Q: What does DFT (r2SCAN) give for FrIF6 in R-3?
A: The CBM effective mass is 3.30 m_0.

Q: What does r2SCAN+rVV10 give for BiMnIn2S6 in P21/m?
A: The CBM effective mass is 2.10 m_0.

Task: estimate the DFT (r2SCAN) result for LiPm₂OsO₆ in P2₁/c.
Answer: CBM effective mass 3.60 m_0

Task: estimate the r2SCAN+rVV10 result for Cs₃ScPu₂Te₆ in C2/m.
Answer: CBM effective mass 20.00 m_0

Task: estimate the SCAN result for GaSbO₄ in C2/m.
Answer: CBM effective mass 0.25 m_0

Task: estimate the DFT (r2SCAN) result for ringwoodite (Mg₂SiO₄).
Answer: CBM effective mass 0.41 m_0

Q: What does r2SCAN+rVV10 give for C₆H₁₅ClN₄O₂ in P1?
A: The CBM effective mass is 9.00 m_0.

Q: What does DFT (r2SCAN) give for RaZrN₂ in P4/nmm?
A: The CBM effective mass is 0.34 m_0.

Q: What does DFT (r2SCAN) give for LiLuNiSn in F4̄3m?
A: The CBM effective mass is 0.72 m_0.

Q: What does DFT (r2SCAN) give for TlCaP₃O₉ in P6̄c2?
A: The CBM effective mass is 0.90 m_0.

Task: estimate the r2SCAN+D3(BJ)-ATM result for Ag₂ZrF₆ in P3̄1m.
Answer: CBM effective mass 0.65 m_0

Task: estimate the SG4 result for Sr₂ThAg₂S₅ in C2/m.
Answer: CBM effective mass 0.52 m_0